Zn₄MnS₅ (P3m1) by r2SCAN and HSE06 → static relative permittivity 8.1
Zn₃CdSTe₃ (Cm) by DFT (PBEsol) (remark: doubtful) → static relative permittivity 11.5